r2SCAN+rVV10 predicts that hexagonal Mg (0001) grown on cubic YB6 (111) has a work of separation (WoS) of 1.22 J m⁻², a minimum interfacial distance of 2.36 Å and a contact potential difference of -0.310 eV.
r2SCAN+rVV10 predicts that P63/m Nb3Se4(10-10) on R-3m PtTe(0001) has a work of separation (WoS) of 1.02 J m⁻², a minimum interfacial distance of 2.87 Å and a contact potential difference of -1.18 eV.
r2SCAN+rVV10 gives cubic Ir (111) grown on cubic CoSi2 (111), fit 3 a work of separation (WoS) of 4.65 J m⁻², a minimum interfacial distance of 2.27 Å and a contact potential difference of 0.294 eV.
r2SCAN+rVV10 gives cubic LiCl (100) grown on triclinic HfZrO4 (001) [baddeleyite (001)] a work of separation (WoS) of 1.19 J m⁻², a minimum interfacial distance of 1.85 Å and a dipole potential step across the interface of -0.794 eV.
r2SCAN+rVV10 predicts that P-4m2 HgCdTe2(100) [zincblende (110)] on Pnma SrHfO3(001) has a work of separation (WoS) of 0.70 J m⁻², a minimum interfacial distance of 2.20 Å and a dipole potential step across the interface of 0.58 eV.
r2SCAN+rVV10 gives tetragonal BaNb7O9 (001) grown on hexagonal BeO (10-10) (remark: this method failed a lab check: work of separation) a work of separation (WoS) of 1.55 J m⁻².
r2SCAN+rVV10 predicts that cubic ZrIr3 (100) grown on cubic PdAs2 (100) has a work of separation (WoS) of 3.20 J m⁻², a minimum interfacial distance of 2.42 Å and a contact potential difference of -0.408 eV.
r2SCAN+rVV10 gives tetragonal SnO (001) grown on orthorhombic Y3TaO7 (010) a work of separation (WoS) of 0.56 J m⁻², a minimum interfacial distance of 3.00 Å and a dipole potential step across the interface of -0.02 eV.
r2SCAN+rVV10 gives cubic Pt (110) grown on tetragonal AlInAs2 (112) [zincblende (110)], fit 3 (remark: this method failed a lab check: work of separation) a work of separation (WoS) of 3.13 J m⁻².
r2SCAN+rVV10 gives hexagonal YbSi2 (11-21) grown on orthorhombic SrSn (010) a work of separation (WoS) of 1.13 J m⁻², a minimum interfacial distance of 3.04 Å and a contact potential difference of 2.82 eV.
r2SCAN+rVV10 gives HfC (001) (rock salt type) with a Ru (0001) overlayer an interfacial cleavage energy of 3.48 J m⁻², an effective work of adhesion min(W_sep, 2γ_metal) of 3.48 J m⁻², a Young–Dupré contact angle of 85.8 deg and a separation between the metal and substrate slabs of 2.10 Å.
r2SCAN+rVV10 predicts that cubic Cu (100) grown on tetragonal Zr3GeO8 (001) (remark: this method failed a lab check: work of separation) has a work of separation (WoS) of 1.08 J m⁻².
r2SCAN+rVV10 gives cubic Pd (111) grown on GaSe (0001) [P-6m2], fit 2 (remark: this method failed a lab check: work of separation) a work of separation (WoS) of 1.23 J m⁻².
r2SCAN+rVV10 predicts that orthorhombic Li2PdO2 (001) grown on trigonal CaCd2P2 (0001) has a work of separation (WoS) of 0.932 J m⁻², a minimum interfacial distance of 2.35 Å and a dipole potential step across the interface of -0.984 eV.
r2SCAN+rVV10 gives cubic ZnSe2 (100) grown on tetragonal NdOBr (001) a work of separation (WoS) of 0.213 J m⁻², a minimum interfacial distance of 3.47 Å and a dipole potential step across the interface of 0.0414 eV.
r2SCAN+rVV10 predicts that NiSi (210) (MnP type) with a Rh (111) overlayer (remark: this method failed its lab check) has an interfacial cleavage energy of 4.13 J m⁻², an effective work of adhesion min(W_sep, 2γ_metal) of 4.13 J m⁻² and a Young–Dupré contact angle of 57 deg.
r2SCAN+rVV10 gives tetragonal YSi2 (101) grown on tetragonal CuAlS2 (101) (remark: this method failed a lab check: work of separation) a work of separation (WoS) of 1.35 J m⁻².
r2SCAN+rVV10 predicts that orthorhombic Na2PtO2 (011) grown on cubic Si (110), fit 2 has a work of separation (WoS) of 1.10 J m⁻², a minimum interfacial distance of 1.77 Å and a dipole potential step across the interface of -3.51 eV.
r2SCAN+rVV10 gives cubic BaO (100) grown on tetragonal BaMoO4 (001) a work of separation (WoS) of 0.691 J m⁻², a minimum interfacial distance of 2.70 Å and a dipole potential step across the interface of -1.40 eV.
r2SCAN+rVV10 predicts that Mo2N (001) (anti-anatase type) with a Cu (111) overlayer has an interfacial cleavage energy of 3.00 J m⁻², an effective work of adhesion min(W_sep, 2γ_metal) of 3.00 J m⁻², a Young–Dupré contact angle of 51.7 deg and a separation between the metal and substrate slabs of 2.26 Å.
r2SCAN+rVV10 predicts that monoclinic NdCuS2 (001) grown on hexagonal CdS (11-20) has a work of separation (WoS) of 0.90 J m⁻², a minimum interfacial distance of 2.51 Å and a dipole potential step across the interface of 0.11 eV.
r2SCAN+rVV10 predicts that orthorhombic TiSi (210) grown on orthorhombic Mg2SiO4 (010) (remark: this method failed a lab check: work of separation) has a work of separation (WoS) of 1.39 J m⁻².
r2SCAN+rVV10 predicts that cubic Cs (111) grown on hexagonal Na3P (0001) (remark: this method failed a lab check: work of separation) has a work of separation (WoS) of 0.21 J m⁻².
r2SCAN+rVV10 gives orthorhombic TaIrTe4 (001) grown on orthorhombic HfSi2 (010) a work of separation (WoS) of 1.07 J m⁻², a minimum interfacial distance of 2.76 Å and a contact potential difference of 0.17 eV.
r2SCAN+rVV10 predicts that orthorhombic Ag3Sn (001) grown on tetragonal TiAl3 (101) has a work of separation (WoS) of 2.37 J m⁻², a minimum interfacial distance of 2.64 Å and a contact potential difference of 0.03 eV.
r2SCAN+rVV10 predicts that cubic GaSb (110) grown on cubic Mg2Sn (111) has a work of separation (WoS) of 0.550 J m⁻², a minimum interfacial distance of 2.74 Å and a dipole potential step across the interface of 1.18 eV.
r2SCAN+rVV10 predicts that Im-3m Ta(110) on Fm-3m YP(100) has a work of separation (WoS) of 2.64 J m⁻², a minimum interfacial distance of 2.49 Å and a contact potential difference of 0.87 eV.
r2SCAN+rVV10 gives In(101) on Sc2O3(110) (bixbyite structure) (remark: this method failed a lab check: a work of adhesion's change between two substrates) an interfacial cleavage energy of 0.80 J m⁻², an effective work of adhesion min(W_sep, 2γ_metal) of 0.80 J m⁻² and a Young–Dupré contact angle of 57 deg.
r2SCAN+rVV10 predicts that cubic Li (110) grown on cubic MgPd (110), fit 2 has a work of separation (WoS) of 1.61 J m⁻², a minimum interfacial distance of 2.51 Å and a contact potential difference of -0.913 eV.
r2SCAN+rVV10 predicts that tetragonal CoGa3 (001) grown on orthorhombic RbO (001) (remark: this method failed a lab check: work of separation) has a work of separation (WoS) of 0.52 J m⁻².
r2SCAN+rVV10 predicts that I41/a SrWO4(001) on Fd-3m Ge(100) has a work of separation (WoS) of 0.644 J m⁻², a minimum interfacial distance of 2.03 Å and a dipole potential step across the interface of -1.53 eV.
r2SCAN+rVV10 predicts that P21/m HfTe3(001) on P-3m1 MgCl2(0001) (remark: this method failed a lab check: work of separation) has a work of separation (WoS) of 0.206 J m⁻².